{"formula": "CaSiN2 (calcium silicon nitride)", "sg": "Pna2_1", "xc": "r2SCAN+rVV10", "volume of the unit cell [Å³]": 196.5, "number of atoms in the cell": 16}
{"formula": "CaLu2Ag2S5", "sg": "C2/m", "xc": "DFT-r2SCAN", "volume of the unit cell (Z = 2) [Å³]": 422.8}
{"formula": "Pb2HgO2BrCl", "sg": "Cm", "xc": "DFT-r2SCAN", "volume of the unit cell [Å³]": 323.1, "number of atoms in the cell": 14}
{"formula": "LaZr2Si", "sg": "Cmcm", "xc": "DFT-PBEsol", "volume of the unit cell (Z = 4) [Å³]": 376.1}
{"formula": "CrAu5", "sg": "C2/m", "xc": "PET-OMat-S (machine-learned potential)", "remark": "not the ground state", "volume of the unit cell [Å³]": 208.8, "number of atoms in the cell": 12}
{"formula": "InS (indium monosulfide)", "sg": "R3m", "xc": "DFT (LDA)", "volume of the unit cell (hexagonal axes, Z = 6) [Å³]": 299.6}
{"formula": "CrTiN2", "sg": "P6_3/mmc", "xc": "DFT-PBE", "volume of the unit cell (Z = 2) [Å³]": 74.04}
{"formula": "monoclinic potassium hexafluoroyttrate", "xc": "DFT (LDA)", "volume of the unit cell (Z = 2) [Å³]": 340.4, "volume per atom [Å³]": 17.02}
{"formula": "BaSn2OF4", "sg": "I4/mmm", "xc": "r2SCAN+rVV10", "volume of the unit cell [Å³]": 273.0, "number of atoms in the cell": 16, "volume per atom [Å³]": 17.06}
{"formula": "YLuIn2O6", "sg": "P-3m1", "xc": "MACE-MPA-0 (machine-learned potential)", "volume of the unit cell (10 atoms) [Å³]": 143.0}
{"formula": "GaO (gallium monoxide)", "sg": "Immm", "xc": "SCAN", "volume of the unit cell [Å³]": 107.1, "number of formula units Z": 4}
{"formula": "ordered Cd0.5Hg0.5Se", "sg": "R3m", "xc": "vdW-DF2", "volume of the unit cell (hexagonal axes) [Å³]": 796.9, "number of atoms in the cell": 24}
{"formula": "ScGaAl4N6", "sg": "Cm", "xc": "PET-OMAD-S+D3(BJ) (machine-learned potential)", "volume of the unit cell [Å³]": 263.6, "number of atoms in the cell": 24}
{"formula": "orthorhombic PdSn", "xc": "rev-vdW-DF2", "volume of the unit cell [Å³]": 163.8, "number of atoms in the cell": 8}
{"formula": "cubic perovskite lanthanum aluminate", "xc": "SevenNet-l3i5 (machine-learned potential)", "volume of the unit cell [Å³]": 55.34, "number of atoms in the cell": 5}
{"formula": "RbLiGa2H8", "sg": "R-3", "xc": "DFT-r2SCAN", "volume of the unit cell (hexagonal axes, 36 atoms) [Å³]": 498.2}